{"formula": "K2MnP2O7", "sg": "P21/c", "xc": "r2SCAN+U", "C46 [GPa]": 0.7}
{"formula": "Ba1 Ge1 Te3", "sg": "C2/m, #12", "xc": "r2SCAN+rVV10", "Pugh's ratio B/G": 3.39, "longitudinal wave velocity [km s⁻¹]": 2.52, "transverse speed of sound [km s⁻¹]": 1.16, "average sound velocity [km s⁻¹]": 1.30, "Debye temperature [K]": 117, "amorphous limit of the lattice thermal conductivity [W/m·K]": 0.25}
{"formula": "F3 O3 V2", "sg": "P1, #1", "xc": "r2SCAN+U", "electron band mass [m0]": 3.50}
{"formula": "hexagonal Laves phase CaMg2", "xc": "r2SCAN", "interband ε2 at 3 eV": 4.3, "interband ε2 at 5 eV": 2.7}
{"formula": "Se4 Sn2 U1", "sg": "Pbam, #55", "xc": "r2SCAN+rVV10", "avg. Bader charge (U) [e]": 1.95, "avg. Bader charge (Sn) [e]": 0.92, "avg. Bader charge (Se) [e]": -0.94}
{"formula": "hexagonal BaAl2O4", "sg": "P63", "case": "interstitial Al", "xc": "r2SCAN with HSE06 band edges", "remark": "further charges may be stable", "(3+/+) defect level above the top of the valence band [eV]": 4.34, "(3+/+) defect level below the bottom of the conduction band [eV]": 1.46, "(+/0) defect level above the top of the valence band [eV]": 4.95, "donor ionization energy (+/0) [eV]": 0.85}
{"formula": "Pm-3m TaIr3(110)/F-43m AlAs(110) interface", "xc": "r2SCAN+rVV10 with HSE06 band edges", "remark": "this method failed a lab check: a barrier's change between two metals on one substrate", "n-type Schottky barrier [eV]": 0.93, "p-type Schottky barrier [eV]": 1.05}
{"formula": "K1 O8 P1 Sb2", "sg": "C2/c, #15", "xc": "r2SCAN", "bulk modulus [GPa]": 85}
{"formula": "Hf2TiNi2Pd2P4", "sg": "Pm", "xc": "r2SCAN", "density of states at the Fermi level [per eV per atom]": 0.14}
{"formula": "Ag1 Cs3 K2 Sb2", "sg": "R-3m, #166", "case": "(10-10) plane strained biaxially by -1.2%", "xc": "HSE06", "electron band mass [m0]": 0.19}
{"formula": "In2SeCl4", "sg": "I4/mmm", "xc": "r2SCAN+SOC", "volume per atom [Å3/atom]": 31.0}
{"formula": "Au2 Pd8 Sn1", "sg": "C2/m, #12", "xc": "r2SCAN", "shortest Pd–Pd distance [Å]": 2.77, "Pd–Sn nearest-neighbor distance [Å]": 2.77, "Pd–Au nearest-neighbor distance [Å]": 2.78}